LiBO2 (I-42d), metal: Li, role: anode; DFT (r2SCAN); average voltage vs. Li down to 0.05 V: 0.51 V; specific capacity Q for Li at potentials ≥ 0.05 V: 2155 mAh/g; volume expansion on discharge to 0.05 V vs. Li metal: 144 %
NpO$_2$(CO$_3$) (#44); r2SCAN+rVV10; average voltage vs. Li down to 0.05 V: 1.41 V; specific capacity Q for Li at potentials ≥ 0.05 V: 815 mAh/g; volume expansion on discharge to 0.05 V vs. Li metal: 60 %